DFT results

According to r²SCAN, MoNb2O8Ti (space group #8) (remark: not the ground state; doubtful) has a cell volume V (Z = 2) of 316.5 Å³.
At the SevenNet-0 (machine-learned potential) level, KLiRhF6 (space group P312) shows a cell volume V of 142.2 Å³ and a number of formula units Z of 1.
According to r²SCAN, KOS2V2 (space group #123) has a cell volume V of 108.7 Å³ and a number of atoms in the cell of 6.
According to r²SCAN, berlinite (aluminum phosphate) (space group #152) has a cell volume V (Z = 3) of 233.1 Å³.
At the PET-OMat-S (machine-learned potential) level, Au2U (space group #191) (remark: not the ground state) shows a cell volume V (Z = 1) of 61.98 Å³ and a volume per atom of 20.66 Å³.
According to GGA-PBEsol, Ag2Cl6SnSr (space group #146) has a cell volume V (hexagonal axes, Z = 3) of 796.5 Å³.
At the r²SCAN level, NiPdTe (space group #62) shows a cell volume V (Z = 4) of 199.6 Å³.
According to r²SCAN+rVV10, B6Nb5 (space group #65) has a cell volume V of 236.7 Å³, a number of atoms in the cell of 22 and a volume per atom of 10.76 Å³.
According to r²SCAN, olivine-type Mg2S4Sn has a cell volume V of 609.8 Å³, a number of atoms in the cell of 28 and a volume per atom of 21.78 Å³.
At the GGA-PBEsol level, Al3CoNi2Ru2 (space group #160) shows a cell volume V (hexagonal axes) of 292.4 Å³ and a number of formula units Z of 3.
At the r²SCAN level, BaBiF7 (space group #14) shows a cell volume V (36 atoms) of 553.7 Å³.
According to r²SCAN+rVV10, CSi11 (space group #5) has a cell volume V (24 atoms) of 432.2 Å³.
At the r²SCAN level, ZrNbNi6 (space group P4/mmm) shows a cell volume V (Z = 1) of 100.1 Å³.
At the r²SCAN+rVV10+SOC level, HfPd2 (space group #139) shows a cell volume V of 99.60 Å³, a number of atoms in the cell of 6 and a volume per atom of 16.60 Å³.
At the GGA-PBEsol level, Hf2AgGa (space group Fm-3m) shows a cell volume V (Z = 4) of 294.2 Å³.
At the MACE-MPA-0 (machine-learned potential) level, GeSe6SiSn (space group #3) shows a cell volume V (9 atoms) of 343.5 Å³.
According to HSE06+D3, MoS4W (space group #59) has a cell volume V of 213.4 Å³ and a number of atoms in the cell of 12.
At the GGA-PBEsol level, RhSb (space group #198) shows a cell volume V of 144.3 Å³ and a number of atoms in the cell of 8.
At the SevenNet-0 (machine-learned potential) level, Co2W (space group #71) shows a cell volume V of 73.69 Å³ and a number of formula units Z of 2.
According to r²SCAN, B8Ru6Ta7 (space group #175) has a cell volume V (21 atoms) of 243.8 Å³.
According to EAM (force field), Ni2Co3Pd (space group P-6m2) has a cell volume V of 70.98 Å³ and a number of formula units Z of 1.
At the DFT-LDA level, CdHg3O4 (space group #6) shows a cell volume V of 118.4 Å³, a number of atoms in the cell of 8 and a volume per atom of 14.80 Å³.
According to HSE, molybdenum ditelluride (space group #58) has a cell volume V of 138.4 Å³, a number of atoms in the cell of 6 and a volume per atom of 23.07 Å³.
At the HSE level, Ba3Cu2InO5ScTe2 (space group #65) shows a cell volume V (Z = 4) of 1059 Å³.
At the r²SCAN+rVV10 level, F2H18N2PdSn6 (space group #12) shows a cell volume V (Z = 2) of 881.0 Å³.
According to DFT-LDA, fluorite-type tin dioxide (space group #225) has a cell volume V of 128.2 Å³ and a number of formula units Z of 4.
At the GGA-PBE level, PdPtRu2Si2 (space group #187) shows a cell volume V of 83.41 Å³ and a number of atoms in the cell of 6.
According to GGA-PBEsol, N3PZn2 (space group #36) has a cell volume V (24 atoms) of 249.4 Å³.
According to r²SCAN+rVV10, As2CuO2Y2Zn (space group #115) has a cell volume V (Z = 1) of 132.5 Å³.
At the PET-OMat-S (machine-learned potential) level, FeRu3Zn12 (space group Amm2) shows a cell volume V (32 atoms) of 443.7 Å³.
At the r²SCANh level, BeHg3Te4 (space group I-42m) shows a cell volume V (16 atoms) of 502.0 Å³.
At the EAM (force field) level, Co2Ni3Pt4 (space group #12) shows a cell volume V of 224.9 Å³ and a number of atoms in the cell of 18.